TeMoO6 in I4/m | GGA-PBEsol | volume of the unit cell 209.1 Å³ | number of atoms in the cell 16 | volume per atom 13.07 Å³
V2FeCo2 in Cmc21 | r²SCAN | unit cell volume 236.8 Å³ | number of atoms in the cell 20
Na2InGaTe4 in Amm2 | SG4 | cell volume V 570.2 Å³ | number of formula units Z 2
CSi7 in Amm2 | r²SCAN | cell volume 278.8 Å³ | number of formula units Z 2 | volume per atom 17.42 Å³
Cs2SnAs2S6 in P-3m1 | r²SCAN+rVV10 | unit cell volume 310.1 Å³ | number of formula units Z 1 | volume per atom 28.19 Å³
Yb2Zn17 in R-3m | r²SCAN | volume of the conventional unit cell (hexagonal axes) 884.1 Å³ | number of formula units Z 3 | volume per atom 15.51 Å³
HfRh4Zn2Si in P4/mmm | DFT-LDA | conventional cell volume 107.8 Å³ | number of atoms in the cell 8
CBrN in R3m | DFT-LDA | unit cell volume (hexagonal axes, 9 atoms) 171.1 Å³
HfIrGe in Pnma | r²SCAN | cell volume V (Z = 4) 197.2 Å³
MgTe in P3m1 | r²SCAN+D3(BJ)+SOC | unit-cell volume (Z = 6) 398.4 Å³
Ag2BeO4 in P4/nmm | r²SCAN+rVV10 | cell volume 164.4 Å³ | number of formula units Z 2
Ti2Si3C5 in Cm | PET-OMat-S (machine-learned potential) | volume of the unit cell 232.4 Å³ | number of atoms in the cell 20 | volume per atom 11.62 Å³
Na2TiMoO6 in R3 | PET-MAD-S 1.6+D3(BJ) (machine-learned potential) | unit cell volume (hexagonal axes) 333.2 Å³ | number of formula units Z 3
CaTaNO2 in Imma | SevenNet-0 (machine-learned potential) | cell volume (Z = 4) 261.7 Å³ | volume per atom 13.09 Å³
HgGa4Sb4Te in R3m | r²SCAN | unit cell volume (hexagonal axes) 900.6 Å³ | number of formula units Z 3
TaPtCu4 in F-43m | EAM (force field) | volume of the conventional unit cell 307.0 Å³ | number of formula units Z 4 | volume per atom 12.79 Å³
Cs2TiPCl in P-6m2 | DFT-LDA | conventional cell volume 170.5 Å³ | number of formula units Z 1
delafossite AgCrO2 in R-3m | GGA-PBEsol | unit cell volume (hexagonal axes) 140.7 Å³ | number of formula units Z 3 | volume per atom 11.73 Å³
HgZn2PAs in P4mm | PET-OMat-S (machine-learned potential) | cell volume V (5 atoms) 112.2 Å³
Al3PAs2 in Imm2 | GGA-PBEsol | unit cell volume (12 atoms) 264.7 Å³
AgNi2Ga in P4/mmm | HSE | volume of the unit cell 51.66 Å³ | number of formula units Z 1
Sr2PbSnO6 in I4/m | DFT-LDA | unit cell volume 275.1 Å³ | number of atoms in the cell 20 | volume per atom 13.75 Å³
InSe in R3m | DFT-LDA | unit cell volume (hexagonal axes) 334.4 Å³ | number of atoms in the cell 12
Ga2SSe2 in Imm2 | r²SCAN | unit cell volume (Z = 2) 242.6 Å³ | volume per atom 24.26 Å³